DFT results

Crystal; Space group; System; Theory; Remark; Result; measured
distrontium rhodate (Sr2RhO4); I4_1/acd; -; r²SCAN; -; "elongation of the equilibrium shape 1; flatness of the equilibrium shape 1.399; share of the equilibrium shape on its main form of face 43 %; mean surface energy of the equilibrium shape 0.89 J/m²; formation energy of a 5 nm particle -2.109 eV per atom; sphericity of the equilibrium shape 0.85"; -
Ag8Ge; I4/mmm; (100) surface, 4.3 Å film; LDA; -; work function 4.64 eV; -
quadruple perovskite CeCu3Mn4O12; -; -; HSE06; -; calculated band gap 0.00 eV; -
NbSbO4; C2/c; -; r²SCAN; -; magnetic moment 0.00 μB per atom; -
cesium lead neptunium oxide (CsPb2NpO6); R3; -; r2SCAN shifted to the HSE06 gap + spin-orbit coupling; -; "refractive index at long wavelengths 2.15; electronic permittivity 4.64; refractive index at 589 nm 2.41; birefringence at long wavelengths 0.130; birefringence at 589 nm 0.162; onset of direct absorption at 1 per μm 2.12 eV"; -
barium calcium selenide (Ba4CaSe5); R-3m; -; r2SCAN+rVV10; -; "rms displacement along one axis at 0 K (Ba) 0.039 Å; rms displacement along one axis at 0 K (Ca) 0.056 Å; rms displacement along one axis at 0 K (Se) 0.046 Å"; -
lanthanum disilicate (La2Si2O7); C2/m; -; HSE06+BSE; doubtful; "binding energy of the lowest direct exciton 0.962 eV; energy of the lowest bright exciton 5.458 eV; refractive index at 589 nm with excitons 1.781"; La2Si2O7 (phase not stated): refractive index = 1.762 (at 589 nm, greatest principal value)
Na2GeSeTe; P2_1/m; -; PBEsol; doubtful; "mean electronic relative permittivity 9.233; long-wavelength refractive index (mean over directions) 3.039"; -
Ge3N4; P31c; -; r2SCAN+rVV10; -; volume 12.3 Å³ per atom; -
K2CaZrSe4; P2/m; -; r²SCAN; -; hole mass (harmonic mean over directions) 0.487 m_e; -
Fe-Sn compound FeSn4; I4/mmm; -; HSE06; -; calculated band gap 0.00 eV; -
lutetium titanate (Lu2Ti2O7); C2/m; -; r²SCAN; -; "elastic constant (C11) 230 GPa; elastic constant (C12) 118 GPa; elastic constant (C13) 113 GPa; elastic constant (C22) 174 GPa; elastic constant (C23) 106 GPa; elastic constant (C33) 195 GPa"; -
niobium tungsten boride (Nb3WB4); Pm; -; r²SCAN; -; "elastic constant (C44) 262 GPa; elastic constant (C55) 208 GPa; elastic constant (C66) 208 GPa; elastic constant (C15) 14.2 GPa; elastic constant (C25) -4.4 GPa; elastic constant (C35) -1.7 GPa"; -
Li2SiAs2; Ibam; -; HSE06; -; calculated band gap 0.97 eV; -
cesium difluorophosphate (CsPO2F2); Pnma; neutral Cs vacancy defect (Vac_Cs), Cs-rich; r²SCAN; -; formation energy 6.59 eV; -
Mg-Ru compound MgRu; P6_3/mmc; -; r²SCAN; the magnetic order is undecided; "largest atomic moment 0.37 μB; magnetisation 0.13 T; size of the spin polarisation at Fermi level 45 %; lead of parallel spins over the best other order 0.0 meV per magnetic atom"; -